DFT results

crystal  symmetry  case  theory  result
Sr<sub>2</sub>YGaTe<sub>5</sub>  No. 36  V<sub>Ga</sub><sup>0</sup> defect, Ga-rich  r2SCAN+rVV10  formation energy without structural relaxation 3.29 eV
Ba2Pa2O7  Fd-3m  -  HSE  computed band gap 2.75 eV
RbNiAs  C2/m  -  PBEsol+DMFT at 600 K with a fixed double counting  proportion of states on the magnetic ions at the poorer edge of the DMFT band gap, defined as 0 if the gap is absent or set by a broad band 0.00 %
LaTaO<sub>4</sub>(001)/AlN(11-20) interface  -  -  r2SCAN+rVV10 with HSE06 band edges  valence band offset of LaTaO<sub>4</sub> with respect to AlN -0.832 eV; conduction band offset of LaTaO<sub>4</sub> with respect to AlN -1.48 eV
PtZnGa  No. 131  -  r²SCAN  electronic density of states at the Fermi level N(E<sub>F</sub>) 0.37 per eV per atom
C<sub>8</sub>H<sub>2</sub>Ag<sub>5</sub>N<sub>5</sub>O<sub>9</sub>  No. 2  -  r2SCAN+rVV10  stiffness coefficient c<sub>11</sub> 52.3 GPa; stiffness coefficient c<sub>12</sub> 30.1 GPa; stiffness coefficient c<sub>13</sub> 31.2 GPa; stiffness coefficient c<sub>22</sub> 53.9 GPa; stiffness coefficient c<sub>23</sub> 58.2 GPa; stiffness coefficient c<sub>33</sub> 83.2 GPa
P<sub>2</sub>N<sub>6</sub>H<sub>10</sub>S  No. 14  V<sub>S</sub> defect  r2SCAN+rVV10 with HSE06 band edges  ZPL position for electron capture by a center of charge +1 4.35 eV; relaxation energy for electron capture in charge state +1 1.44 eV; average vibrational quantum for electron capture by a centre of charge +1 92 meV; configuration-coordinate crossing-point barrier for electron capture by the +1 charge state 1.47 eV; peak photon energy emitted if electron capture by the +1 charge state is radiative 2.91 eV; PL FWHM (300 K, electron capture, initial charge +1) 0.88 eV
Mg<sub>3</sub>ZnTe<sub>4</sub>  No. 215  (210) face, terminated by a half-occupied layer of MgZn over Te, from the bulk band edges  HSE  valence band maximum below the vacuum level 6.32 eV